ThNi2Ir3 (space group P6/mmm) by r2SCAN -> total magnetic moment per atom 0.00 Bohr magnetons per atom
In$_2$CaO$_4$ (space group Pnma, no. 62) by r2SCAN -> C11 213 GPa, C12 88.8 GPa, C13 103 GPa, C22 302 GPa, C23 97.1 GPa, C33 269 GPa
Cmce Ga(100) on Pmn21 Ag3PS4(010) by r²SCAN+rVV10 (remark: this method failed a lab check: work of separation) -> interfacial work of separation 0.606 J m⁻²
FeSi4P4 (space group P1) by r²SCAN+rVV10 -> cell volume per atom 15.8 A^3/atom